Computed values

Pb(100) on PrOCl(001) | r2SCAN+rVV10 with HSE06 band edges (remark: this method failed a lab check: a barrier's change between two metals on one substrate; 4f levels left out) | electron barrier: 1.68 eV | hole barrier: 4.21 eV
Ir(001) on V2O5(001) (shcherbinaite structure) | r2SCAN+rVV10 with HSE06 band edges | electron barrier: 0.462 eV
CoSi₂(110) on Li₂PdO₂(001) | r2SCAN+rVV10 with HSE06 band edges (remark: this method failed a lab check: a barrier's change between two metals on one substrate) | electron barrier: 1.66 eV | hole barrier: 1.59 eV
InP(110)–ScSi interface | r2SCAN with HSE06 band edges (remark: this method failed a lab check: a barrier's change between two contacts on one III–V crystal; this method failed a lab check: a barrier's change between two nitrides or other such compounds on Si or Ge) | electron barrier: 0.29 eV | hole barrier: 1.04 eV
Im-3m Li(111) on P-3m1 MgO2H2(0001) | r2SCAN+rVV10 with HSE06 band edges (remark: this method failed a lab check: a barrier's change between two metals on one substrate) | electron barrier: 0.58 eV | hole barrier: 5.97 eV
ZrSiS(001) on GeAsSe(001), lattice match 2 | r2SCAN+rVV10 with HSE06 band edges (remark: this method failed a lab check: a barrier's change between two metals on one substrate) | electron barrier: 1.04 eV | hole barrier: 1.24 eV
TiAl(101) on MoO₃(100) | r2SCAN+rVV10 with HSE06 band edges (remark: this method failed a lab check: a barrier's change between two metals on one substrate) | electron barrier: 0.174 eV | hole barrier: 3.03 eV
Nb₅Te₄(100) on LuNbO₄(010) | r2SCAN+rVV10 with HSE06 band edges (remark: this method failed a lab check: a barrier's change between two metals on one substrate) | electron barrier: 0.81 eV | hole barrier: 4.39 eV
Pt₂Si(112) on SrO(100) | r2SCAN+rVV10 with HSE06 band edges (remark: this method failed a lab check: a barrier's change between two metals on one substrate) | electron barrier: 3.22 eV | hole barrier: 1.55 eV
ZrC(100) on CsPbF₃(100) | r2SCAN+rVV10 with HSE06 band edges (remark: this method failed a lab check: a barrier's change between two metals on one substrate) | electron barrier: 1.43 eV | hole barrier: 1.33 eV
Cu(100) on SrHfO₃(010) | r2SCAN+rVV10 with HSE06 band edges (remark: this method failed a lab check: a barrier's change between two metals on one substrate) | electron barrier: 2.13 eV | hole barrier: 3.61 eV
MgF₂(110)–Ga(010) interface | r2SCAN+rVV10 with HSE06 band edges | electron barrier: 3.04 eV
Li(110) on ZrO2-ended BaZrO3(001) (cubic perovskite structure) | r2SCAN+rVV10 with HSE06 band edges | electron barrier: -0.04 eV
TaB₂(101̄1) on cubic GeTe(100) | r2SCAN+rVV10 with HSE06 band edges (remark: this method failed a lab check: a barrier's change between two metals on one substrate) | electron barrier: 0.37 eV | hole barrier: -0.09 eV
FePt(100) on hexagonal CuAlO₂(101̄0) | r2SCAN+rVV10 with HSE06 band edges (remark: this method failed a lab check: a barrier's change between two metals on one substrate) | electron barrier: 1.72 eV | hole barrier: 1.78 eV
La in place of Co at the interface of CoSi2(110) on Si(110), 1.59×10¹⁴ per cm² | hybrid DFT (HSE06) (remark: another sort of site lies lower; a lone dopant may differ; an idealized interface; the same calculation in r2SCAN failed its lab check) | electron barrier: 0.37 eV | hole barrier: 0.78 eV
NbSi₂(101̄0) on SiGe(110) | r2SCAN+rVV10 with HSE06 band edges (remark: this method failed a lab check: a barrier's change between two metals on one substrate) | electron barrier: 0.886 eV | hole barrier: 0.122 eV
interfacial Co_Ni in NiSi₂(110)/Si(110), impurity sheet density 1.59×10¹⁴ cm⁻² | DFT (r2SCAN) (remark: an idealized interface; this method failed its lab check) | electron barrier: 0.34 eV | hole barrier: 0.44 eV
P63/mcm Ti5Si3(0001) on P-3m1 SnSe2(0001) | r2SCAN+rVV10 with HSE06 band edges (remark: this method failed a lab check: a barrier's change between two metals on one substrate) | electron barrier: 0.22 eV | hole barrier: 1.05 eV
Im-3m Ta(110) on Imma NiFe2O4(100) [spinel (110)] | r2SCAN+rVV10 with HSE06 band edges (remark: this method failed a lab check: a barrier's change between two metals on one substrate) | electron barrier: 0.92 eV | hole barrier: 1.60 eV
a-Al₀.₅Zr₀.₅O₁.₅N₀.₁₇/GaN | r2SCAN with hybrid band edges (remark: a learned potential made the glass; this method failed a lab check: barrier for electrons) | electron barrier: 1.682 eV
Bi(0001) contact to 1L PtS₂ | r2SCAN+rVV10 with HSE06 band edges (remark: this method failed a lab check: a barrier's change between two contacts, against spectra) | electron barrier: 0.492 eV | hole barrier: 2.158 eV
Ir(100) on CaGeN₂(001) | r2SCAN+rVV10 with HSE06 band edges (remark: this method failed a lab check: a barrier's change between two metals on one substrate) | electron barrier: 2.75 eV | hole barrier: 1.25 eV
Pm-3m PdCu3(110) on P63mc GaN(11-20) | r2SCAN+rVV10 with HSE06 band edges (remark: this method failed a lab check: a barrier's change between two metals on one substrate) | electron barrier: 1.22 eV | hole barrier: 1.98 eV
Ta on GaP(001) | r2SCAN with HSE06 band edges (remark: this method failed a lab check: a barrier's change between two contacts on one III–V crystal; this method failed a lab check: a barrier's change between two nitrides or other such compounds on Si or Ge) | electron barrier: 1.29 eV | hole barrier: 0.94 eV
Ag(111) on MgI₂(0001), lattice match 2 | r2SCAN+rVV10 with HSE06 band edges (remark: this method failed a lab check: a barrier's change between two metals on one substrate) | electron barrier: 1.06 eV | hole barrier: 3.08 eV
TaB₂(101̄1) on TiO₂(100) [P4₂/mnm] | r2SCAN+rVV10 with HSE06 band edges (remark: this method failed a lab check: a barrier's change between two metals on one substrate) | electron barrier: 0.45 eV | hole barrier: 2.92 eV
Al3Sc(111) on LaOBr(001) (matlockite structure) | r2SCAN+rVV10 with HSE06 band edges | electron barrier: 1.42 eV
Ag(100) on CaHI(001) | r2SCAN+rVV10 with HSE06 band edges (remark: this method failed a lab check: a barrier's change between two metals on one substrate) | electron barrier: 0.844 eV | hole barrier: 3.07 eV
Pt(111) on Zr-ended SrZrO3(010) (orthorhombic perovskite structure) | r2SCAN+rVV10 with HSE06 band edges | electron barrier: 2.95 eV
Fm-3m Ca(100) on R-3c CaCO3(10-14) | r2SCAN+rVV10 with HSE06 band edges (remark: this method failed a lab check: a barrier's change between two metals on one substrate) | electron barrier: 1.30 eV | hole barrier: 5.84 eV
Ni₃Si(110) on Al₂TiO₅(010) | r2SCAN+rVV10 with HSE06 band edges (remark: this method failed a lab check: a barrier's change between two metals on one substrate) | electron barrier: 0.62 eV | hole barrier: 4.10 eV